Calculated properties

Formula & Symmetry & Method & Remark & Result \\
\hline
ScNi$_{4}$N$_{5}$ & #123 & DFT-r2SCAN & another spin order may be lower & total magnetic moment 2.40 μB/formula unit \\
CaNpO$_{4}$ & #12 & r2SCAN+U & - & total spin moment 1.00 μB/formula unit \\
Pb$_{4}$Y$_{3}$F$_{17}$ & #148 & r2SCAN+rVV10 & - & total spin moment 0.00 μB per formula unit \\
VCr$_{3}$O$_{6}$ & #146 & DFT-r2SCAN & - & net magnetic moment 1.0 μB per formula unit \\
La$_{2}$Co$_{4}$Bi$_{3}$As & #38 & DFT-PBEsol & another spin order may be lower & total magnetization per formula unit 2.69 μ_B \\
CaAg & Pm-3m & DFT-r2SCAN & - & total spin moment per formula unit 0.00 μB \\
Sr$_{2}$Pb & #194 & DFT-r2SCAN & - & magnetic moment 0.00 μB/formula unit \\
Nd$_{3}$Au$_{3}$As$_{4}$ & #220 & DFT-r2SCAN & 4f moments left out & net magnetic moment 0.00 μB/formula unit \\